## Na2Sr3ThS6 [C2/m]
r²SCAN+rVV10 results
average partial charge on sodium by Bader partitioning: 0.86 e
average partial charge on strontium by Bader partitioning: 1.51 e
average partial charge on thorium by Bader partitioning: 2.38 e
average partial charge on sulfur by Bader partitioning: -1.44 e

## LiSi2N3 [Cmc21], Pr on Li's site, in the growth that favours it most
r²SCAN with HSE06 band edges results
formation energy (charge +2, Fermi level at VBM): -2.93 eV
formation energy (charge +1, Fermi level at VBM): 0.99 eV
formation energy (charge 0, Fermi level at VBM): 5.68 eV
formation energy (charge -1, Fermi level at VBM): 10.96 eV
formation energy (charge -2, Fermi level at VBM): 16.42 eV

## Sr5Mg [#123]
r²SCAN results
Bader volume averaged over Sr sites: 47.9 Å³
Bader volume averaged over Mg sites: 61.7 Å³

## K2NdPmTe4 [P2/m]
r²SCAN+rVV10 results
electron effective mass along [010]: 0.42 m_0
electron effective mass along a direction 2° from [100]: 0.43 m_0
effective electron mass at 2° to the ab-plane normal: 0.72 m_0